Computed values

According to r²SCAN, ordered Ta₀.₅Nb₀.₅O₂ (I4₁, no. 80) has a shear modulus of 92 GPa and a Young's modulus of 244 GPa.
At the r2SCAN+U level, LiCoF₄ (P2₁/c, no. 14) shows a shear modulus of 34.9 GPa, a Young's modulus of 89.6 GPa, a Poisson ratio of 0.28, a density of 3.68 g/cm³, a hydrostatic bulk modulus of 68.1 GPa and a universal anisotropy index of 1.6.
At the r2SCAN+rVV10 level, Ba₂SnTe₅ (Pnma, no. 62) shows a shear modulus of 18.5 GPa, a Young's modulus of 46.2 GPa, a Poisson ratio of 0.25, a density of 5.85 g/cm³, a hydrostatic bulk modulus of 29.9 GPa and a universal anisotropy index of 0.23. Experimentally, Ba2SnTe5 (orthorhombic) has a density of 5.953 g/cm³ (single crystal, calculated from lattice parameters, X-ray).
According to r²SCAN, Ho2NiGe6 (Amm2) has a shear modulus of 64.4 GPa, a Young's modulus of 157 GPa, a Poisson ratio of 0.22, a density of 8.08 g/cm³, a hydrostatic bulk modulus of 92.9 GPa and a universal anisotropy index of 0.05.
According to r²SCAN, Mg₂CuN (Cmcm, no. 63) has a shear modulus of 46.1 GPa, a Young's modulus of 116 GPa, a Poisson ratio of 0.26, a density of 3.89 g/cm³, a hydrostatic bulk modulus of 75.2 GPa and a universal anisotropy index of 0.63.
At the r2SCAN+U level, BaNi(SO₄)₂ (C2/m, no. 12) shows a shear modulus of 31.9 GPa, a Young's modulus of 80.6 GPa, a Poisson ratio of 0.27, a density of 3.93 g/cm³, a hydrostatic bulk modulus of 48.2 GPa and a universal anisotropy index of 0.97.
According to r²SCAN, SrNiGe (Pnma, no. 62) has a shear modulus of 28.4 GPa, a Young's modulus of 72.0 GPa, a Poisson ratio of 0.27, a density of 5.38 g/cm³, a hydrostatic bulk modulus of 49.8 GPa and a universal anisotropy index of 1.7.
According to r²SCAN, RuGe (Pm-3m, no. 221) has a shear modulus of 75 GPa and a Young's modulus of 204 GPa.
At the r²SCAN level, YSc₅Cu₆ (Immm, no. 71) shows a shear modulus of 39.1 GPa, a Young's modulus of 103 GPa, a Poisson ratio of 0.31, a density of 5.47 g/cm³, a hydrostatic bulk modulus of 90.9 GPa and a universal anisotropy index of 0.03.
At the r²SCAN level, TaW3 (Immm) shows a shear modulus of 131 GPa, a Young's modulus of 342 GPa, a Poisson ratio of 0.30, a density of 18.6 g/cm³, a hydrostatic bulk modulus of 290 GPa and a universal anisotropy index of 0.08.
According to r²SCAN, Sc₂Rh₄GeSi (Amm2, no. 38) has a shear modulus of 74.6 GPa, a Young's modulus of 196 GPa, a Poisson ratio of 0.31, a density of 8.23 g/cm³, a hydrostatic bulk modulus of 171 GPa and a universal anisotropy index of 0.23.
At the r²SCAN level, PrLuO₃ (Pnma, no. 62) shows a shear modulus of 75.9 GPa, a Young's modulus of 196 GPa, a Poisson ratio of 0.29, a density of 8.37 g/cm³, a hydrostatic bulk modulus of 156 GPa and a universal anisotropy index of 0.08.
According to r²SCAN, Co5Rh4 (I4/mmm) has a shear modulus of 100 GPa and a Young's modulus of 260 GPa.
According to r2SCAN+rVV10, MoNS (P6₃/mmc, no. 194) has a shear modulus of 61 GPa and a Young's modulus of 149 GPa.
According to r²SCAN, SrIrGe₂ (Cmcm, no. 63) has a shear modulus of 32.6 GPa, a Young's modulus of 87.4 GPa, a Poisson ratio of 0.34, a density of 8.29 g/cm³, a hydrostatic bulk modulus of 90.3 GPa and a universal anisotropy index of 0.42.
According to r²SCAN, Ca2Zn7F18 (P-1) has a shear modulus of 25.9 GPa, a Young's modulus of 68.7 GPa, a Poisson ratio of 0.33, a density of 4.52 g/cm³, a hydrostatic bulk modulus of 63.7 GPa and a universal anisotropy index of 0.71.